First-principles data

Cd2Hg2SeTe3 (P3m1)
functional: DFT-LDA
cell volume per atom: 32.3 Å³/atom

Zr4Se7S (Cm, no. 8)
functional: rVV10
cell volume per atom: 26.1 Å³/atom

TaVO4 (I41md, no. 109)
functional: DFT (r2SCAN)
cell volume per atom: 11.0 Å³/atom

Zn2InGaP2O2 (Pm), 1 + 1 superlattice
functional: DFT (PBEsol)
cell volume per atom: 16.6 Å³/atom

HfAs2O6F2 (P-3m1, no. 164)
functional: r2SCAN+D3(BJ)
cell volume per atom: 14.7 Å³/atom

CsTlSr2TiNb2O10 (Cc, no. 9)
functional: DFT (r2SCAN)
cell volume per atom: 15.0 Å³/atom

NaSrWReO8 (I-4, no. 82)
functional: DFT (r2SCAN)
cell volume per atom: 14.3 Å³/atom

Cs2PuTa3O12 (R-3m, no. 166)
functional: DFT (r2SCAN)
cell volume per atom: 16.4 Å³/atom